First-principles data

Q: What does diffusion Monte Carlo on cohesion (with LDA's fixed nodes) give for NaB3H8 (space group Pmn21)?
A: The E_coh (DMC) is 3.39 eV/atom.